Computed values

r²SCAN gives CaY5Au6 in Cmmm a D(EF) with spin-orbit interaction of 0.52 per eV per atom.
r²SCAN predicts that Ta8NbW2 in C2/m has a D(EF) with spin-orbit interaction of 1.02 per eV per atom and a cohesion energy calculated with SO coupling of 7.46 eV atom⁻¹.
r²SCAN predicts that Bi3ScO7 in C2221 has a D(EF) with spin-orbit interaction of 0.06 per eV per atom.
r²SCAN predicts that Mg3Pt2Cu in Cmmm has a D(EF) with spin-orbit interaction of 0.31 per eV per atom and a cohesion energy calculated with SO coupling of 3.82 eV atom⁻¹.
r²SCAN gives AgAu5Ga in P4/mmm a D(EF) with spin-orbit interaction of 0.32 per eV per atom.
r²SCAN predicts that Ba2Zn3Sn in Fmmm has a D(EF) with spin-orbit interaction of 0.44 per eV per atom.
r²SCAN gives TiMnNi2Pt2Al2 in P-4m2 a D(EF) with spin-orbit interaction of 0.59 per eV per atom and a cohesion energy calculated with SO coupling of 5.06 eV atom⁻¹.
r²SCAN predicts that Nb2VTe4 in C2/m has a D(EF) with spin-orbit interaction of 0.44 per eV per atom.
r²SCAN gives TiNi2Pt in Cmcm a D(EF) with spin-orbit interaction of 0.23 per eV per atom and a cohesion energy calculated with SO coupling of 5.39 eV atom⁻¹.
r²SCAN gives Mn2Ni5Pt in Pbam a D(EF) with spin-orbit interaction of 0.45 per eV per atom and a cohesion energy calculated with SO coupling of 4.57 eV atom⁻¹.
r²SCAN predicts that La2IrGe3 in P6/mmm has a D(EF) with spin-orbit interaction of 0.44 per eV per atom.
r²SCAN gives HfRh2Ir in P4/mmm a D(EF) with spin-orbit interaction of 0.74 per eV per atom and a cohesion energy calculated with SO coupling of 6.54 eV atom⁻¹.
r²SCAN gives CuAu9In2 in P4/mmm a D(EF) with spin-orbit interaction of 0.31 per eV per atom.
r²SCAN predicts that Zr6NiIr5 in Immm has a D(EF) with spin-orbit interaction of 0.64 per eV per atom and a cohesion energy calculated with SO coupling of 6.62 eV atom⁻¹.
r²SCAN gives Fe6RhPt in P4/mmm a D(EF) with spin-orbit interaction of 0.52 per eV per atom and a cohesion energy calculated with SO coupling of 4.91 eV atom⁻¹.
r²SCAN gives Ni5SiSb in P4/mmm a D(EF) with spin-orbit interaction of 0.46 per eV per atom.
r²SCAN predicts that Zr6RuTe2 in P-62m has a D(EF) with spin-orbit interaction of 0.67 per eV per atom.
r²SCAN gives La2Au9Zn3 in C222 a D(EF) with spin-orbit interaction of 0.36 per eV per atom.
r²SCAN predicts that Mg2Pt3Ga2 in R-3m has a D(EF) with spin-orbit interaction of 0.21 per eV per atom.
r²SCAN gives Zr5Sn3Se in P63/mcm a D(EF) with spin-orbit interaction of 0.35 per eV per atom.
r²SCAN gives MoPdPt in Pmmn a D(EF) with spin-orbit interaction of 0.66 per eV per atom.
r²SCAN gives SrRh4Sn6 in I-42m a D(EF) with spin-orbit interaction of 0.27 per eV per atom.
r²SCAN predicts that Na5Pu3O12 in P-62m has a D(EF) with spin-orbit interaction of 0.26 per eV per atom.
r²SCAN predicts that Ba2Ir2Zn3Ga in Cm has a D(EF) with spin-orbit interaction of 0.62 per eV per atom.